Computed values

Compound & Space group & Case & Theory & Photon energy of the first optically allowed exciton resonance [eV] \\
\hline
monoclinic RuO$_4$ & C2/c & -3% biaxial strain in the (100) plane & G0W0+BSE & 3.722 \\